Calculated properties

compound; symmetry; theory; net moment [μB/formula unit]
Lu3AlC3; #62; r²SCAN; 0.00